DFT results

According to r²SCAN+rVV10, GeLa$_{6}$S$_{5}$ (C2/m) has an elastic constant (C44) of 66.6 GPa, an elastic constant (C55) of 66.3 GPa, an elastic constant (C66) of 46.7 GPa, an elastic constant (C15) of -27.4 GPa, an elastic constant (C25) of 27.1 GPa and an elastic constant (C35) of 0.1 GPa.
At the DFT-r2SCAN level, Ag$_{2}$HgS$_{2}$Se$_{2}$Si (C2) shows an elastic constant (C44) of 15.5 GPa, an elastic constant (C55) of 13.5 GPa, an elastic constant (C66) of 19.2 GPa, an elastic constant (C15) of -4.4 GPa, an elastic constant (C25) of -0.8 GPa and an elastic constant (C35) of 4.1 GPa.
According to DFT-r2SCAN, AlMg$_{3}$Ni$_{4}$ (P4/mmm) has an elastic constant (C11) of 164 GPa, an elastic constant (C12) of 77.0 GPa, an elastic constant (C13) of 94.4 GPa, an elastic constant (C33) of 135 GPa, an elastic constant (C44) of 93.6 GPa and an elastic constant (C66) of 78.9 GPa.
At the DFT-r2SCAN level, Au$_{6}$GeMn (I4/mmm) shows an elastic constant (C11) of 158 GPa, an elastic constant (C12) of 73.6 GPa, an elastic constant (C13) of 123 GPa, an elastic constant (C33) of 178 GPa, an elastic constant (C44) of 14.2 GPa and an elastic constant (C66) of 0.4 GPa.